Q: What does HSE06 give for Sn on Ga's site next to Zn on Ga's site in wurtzite GaN (P63mc)?
A: The binding energy (positive if they attract) (Sn_Ga(+1) + Zn_Ga(-1) → Sn_Ga–Zn_Ga(0)) is 0.49 eV.

Task: estimate the r2SCAN result for C on Al's site next to Cl on O's site in alpha-Al2O3 (R-3c) (remark: C_Al–Cl_O can rearrange into a lower defect).
Answer: binding energy (positive if they attract) (C_Al(+1) + Cl_O(+1) → C_Al–Cl_O(+2)) 0.76 eV, binding energy (positive if they attract) (C_Al(0) + Cl_O(+1) → C_Al–Cl_O(+1)) 1.46 eV and binding energy (positive if they attract) (C_Al(-1) + Cl_O(+1) → C_Al–Cl_O(0)) 1.91 eV

Q: What does HSE06 give for P on Si's site next to P on Si's site in 3C-SiC (F-43m)?
A: The binding energy (positive if they attract) (Fermi level at the valence band's top) is -0.48 eV, the binding energy (positive if they attract) (Fermi level at mid-gap) is -0.48 eV, the binding energy (positive if they attract) (Fermi level at the conduction band's bottom) is -0.48 eV and the binding energy (positive if they attract) (between neutral defects) is -0.48 eV.

Q: What does HSE06 give for a defect pair of an oxygen interstitial defect and an oxygen interstitial defect in β-silicon nitride (remark: O_i–O_i can rearrange into a lower defect; the host may rearrange around O_i(-2))?
A: The binding energy (positive if they attract) (Fermi level at mid-gap) is 0.92 eV.